DFT results

## EuP6N12H4 [Fmm2]
r²SCAN+U results
mean Eu spin magnetic moment including the spin polarization it induces: 7 μ_B

## Ca<sub>3</sub>Au<sub>4</sub>Al<sub>2</sub> [C2/m, #12]
DFT (r2SCAN) results
Ca-3d N(E<sub>F</sub>) per eV per Ca atom: 0.42
Au-5d N(E<sub>F</sub>) per eV per Au atom: 0.076
Al-3p N(E<sub>F</sub>) per eV per Al atom: 0.81

## TiVSe<sub>4</sub> [C2/m, #12]
r²SCAN+rVV10 results
average volume per atom: 21 Å³/atom

## Sr<sub>2</sub>BiTaO<sub>6</sub> [C2/m, #12]
r²SCAN shifted to the HSE06 gap results
n (E ∥ b, λ = 589 nm): 2.23
589 nm refractive index for polarization 28° off the c-axis: 2.24
refractive index at 589 nm in a direction 62° from the a axis: 2.27

## Ag<sub>2</sub>As<sub>3</sub> [C2/m, #12]
HSE06 with spin–orbit coupling results
intrinsic Seebeck coefficient along the direction of highest electrical conductivity at 600 K: -248 uV/K
intrinsic Seebeck coefficient along the direction of highest electrical conductivity at 900 K: -206 uV/K
thermopower S at 600 K (undoped, direction of second-highest electrical conductivity): -500 uV/K
thermopower S at 900 K (undoped, direction of second-highest electrical conductivity): -323 uV/K
intrinsic Seebeck coefficient along the least conductive principal axis at 600 K: 69 uV/K
intrinsic Seebeck coefficient along the least conductive principal axis at 900 K: -13 uV/K

## Cu<sub>3</sub>ScO<sub>6</sub> [Cmmm, #65]
DFT (r2SCAN) results
weight gain in the first step of magnesium uptake: 3.7 %

## zinc-blende GaAs [F-43m], In on Ga's site next to Se on As's site
hybrid DFT (HSE06) results
net magnetic moment of the defect with charge +1: 0 μ_B

## Tl2PdCl4 [P4/mmm], at 300 K
r²SCAN+rVV10 results
median mean free path (MFP) of heat-conducting phonons: 8.7 nm
median group speed of heat-conducting phonon modes: 1.2 km s⁻¹
median relaxation time of heat-carrying phonons: 6.6 ps

## In<sub>2</sub>BAl<sub>2</sub>N<sub>5</sub> [R3m, #160]
DFT (r2SCAN) results
remark: doubtful
relative permittivity ε<sub>r</sub> (electronic contribution, averaged over directions): 5.777
isotropically averaged refractive index n(λ → ∞): 2.404

## Y<sub>2</sub>AlTe [Cmcm, #63]
r²SCAN+rVV10 results
elastic constant C<sub>44</sub>: 31.4 GPa
elastic constant C<sub>55</sub>: 76.3 GPa
elastic constant C<sub>66</sub>: 34.7 GPa

## Pt<sub>6</sub>AuSb [Fm-3m, #225]
hybrid DFT (HSE06) results
remark: without LO-TO splitting
ω<sub>max</sub>(Γ): 182 1/cm

## Sr2MnSnCl8 [P2/m]
r²SCAN+U+rVV10 results
heat of formation: -2.0 eV per atom

## InSnVF<sub>6</sub> [P1, #1]
r²SCAN+U+rVV10 results
ratio of bulk modulus to shear modulus: 2.13
v<sub>l</sub>: 2.99 km s⁻¹
transverse elastic wave velocity v<sub>t</sub>: 1.61 km s⁻¹
v<sub>m</sub>: 1.80 km s⁻¹
Θ<sub>D</sub>: 214 K
minimal lattice thermal conductivity (k<sub>min</sub>): 0.55 W/m·K

## LaSe(100)/CdZnTe<sub>2</sub>(100) [zincblende (110)] junction
r²SCAN+rVV10 results
remark: this method failed a lab check: work of separation
work of separation: 0.812 J m-2

## Pb<sub>3</sub>GeBr<sub>6</sub>Cl<sub>2</sub> [C2/m, #12]
r²SCAN+rVV10 results
average electron effective mass: 0.42 m₀

## Zr<sub>3</sub>V<sub>4</sub>Fe<sub>2</sub> [P-1, #2]
DFT (r2SCAN) results
product of resistivity and electron mean free path along the least favourable axis: 24.0 ×10⁻¹⁶ Ω m²
current spin polarisation P: 43 %

## V<sub>2</sub>O<sub>3</sub>(SeO<sub>4</sub>)<sub>2</sub> [C2/c, #15], Co on the vanadium site
r²SCAN with HSE06 band edges results
zero-phonon transition energy for electron capture by the q = +1 defect: 1.88 eV
lattice reorganization energy λ (e⁻ capture, initial q = +1): 1.54 eV
average phonon energy ⟨ħω⟩ for electron trapping at a defect of charge +1: 47 meV
classical nonradiative multiphonon (NMP) barrier for electron capture in charge state +1: 0.02 eV

## orthorhombic perovskite NdTiO<sub>3</sub> (010), top layer a half layer of NdO, then O, from the bulk band edges
hybrid DFT (HSE06) results
remark: 4f levels left out
surface electron affinity χ: 0.8 eV

## Y12Cu6Al [Im-3]
DFT (r2SCAN) results
plasma frequency: 1.58 eV
RMS Fermi velocity: 2.31 ×10⁵ m/s
ρ<sub>0</sub> × λ: 49.3 ×10⁻¹⁶ Ω m²

## Cu<sub>2</sub>HgIn<sub>2</sub>Se<sub>3</sub>S<sub>2</sub> [Cm, #8]
DFT (r2SCAN) results
Γ-point frequency of the computational cell's topmost phonon branch: 318.9 1/cm
Cu<sub>2</sub>HgIn<sub>2</sub>S<sub>5</sub>–Cu<sub>2</sub>HgIn<sub>2</sub>Se<sub>5</sub> mixing energy (Cm endmembers as reference): 0.372 meV per atom

## Cu<sub>3</sub>VTe<sub>3</sub>Se [R3m, #160]
DFT (r2SCAN) results
remark: signs depend on the cell's orientation
e<sub>15</sub>: 0.11 C/m2
e<sub>22</sub>: 0.09 C/m2
e<sub>31</sub>: 0.05 C/m2
e<sub>33</sub>: -0.21 C/m2

## CaAu<sub>2</sub>(SO<sub>4</sub>)<sub>4</sub> [C2/m, #12], hole transport
HSE06 with spin–orbit coupling results
remark: The holes are so heavy that they may hop rather than move in bands, which the calculation assumes
Seebeck coefficient (1e+18 cm⁻³ doping, 900 K): 824 uV/K
Seebeck coefficient (1e+19 cm⁻³ doping, 900 K): 626 uV/K
Seebeck coefficient (1e+20 cm⁻³ doping, 900 K): 427 uV/K
Seebeck coefficient (1e+21 cm⁻³ doping, 900 K): 226 uV/K

## GaAs<sub>0.8125</sub>P<sub>0.1875</sub>/AlP heterostructure on a (001) GaAs substrate
HSE06 with spin–orbit coupling results
conduction band offset E<sub>c</sub>(AlP) − E<sub>c</sub>(GaAs<sub>0.8125</sub>P<sub>0.1875</sub>): -0.427 eV
valence band offset E<sub>v</sub>(GaAs<sub>0.8125</sub>P<sub>0.1875</sub>) − E<sub>v</sub>(AlP): 0.854 eV
calculated band gap of GaAs<sub>0.8125</sub>P<sub>0.1875</sub>: 1.459 eV
calculated band gap of AlP: 1.886 eV

## PdPtTeO<sub>6</sub> [P-31c, #163]
r²SCAN and HSE06 results
static k value: 10

## amorphous Lu0.9Ca0.1O1.45 on 4H-SiC
DFT (r2SCAN) results
remark: a learned potential made the glass
mass density of the insulator: 8.547 g cm⁻³
insulator's high-frequency relative permittivity ε<sub>∞</sub>: 3.569

## PbPtBr<sub>6</sub> [C2/c, #15]
r²SCAN+rVV10 shifted to the HSE06 gap results
calculated offset of the absorption onset above the band gap: 0.07 eV
E<sub>onset</sub> (direct absorption, α = 10/μm): 2.73 eV
direct optical absorption coefficient α at λ = 589 nm: 0.00 per μm
theoretical maximum power conversion efficiency of a 0.5 μm thick solar cell from direct absorption: 10.7 %

## Tl<sub>2</sub>CuUBr<sub>8</sub> [P2/m, #10]
r²SCAN+U results
Cu-site μ<sub>spin</sub> magnitude (incl. SOC): 0.12 μ_B
U-site μ<sub>spin</sub> magnitude (incl. SOC): 1.29 μ_B

## LaCoN<sub>3</sub> [P-1, #2]
DFT (r2SCAN) results
net spin moment: 0.0 μB/atom

## La<sub>4</sub>SbSe<sub>2</sub>S [Imma, #74], neutral Sb vacancy, vs. pure elements, 32 atoms/cell
WC results
remark: doubtful: it includes the strain energy of another functional's geometry
formation energy: 3.5 eV

## AlB2PAs2 [Imm2]
DFT (r2SCAN) results
heat of formation: -0.2 eV per atom

## BaGeB<sub>2</sub>Se<sub>6</sub> [P1, #1]
DFT (r2SCAN) results
elastic constant C<sub>24</sub>: 4.2 GPa
elastic constant C<sub>25</sub>: 1.8 GPa
elastic constant C<sub>26</sub>: 3.3 GPa
elastic constant C<sub>34</sub>: 4.1 GPa
elastic constant C<sub>35</sub>: -6.0 GPa
elastic constant C<sub>36</sub>: 0.9 GPa

## Y<sub>4</sub>ZnGa<sub>3</sub> (100) [Imm2, #44], 7.9 Å thick film
hybrid DFT (HSE06) results
E<sub>vac</sub> − E<sub>F</sub>: 3.1 eV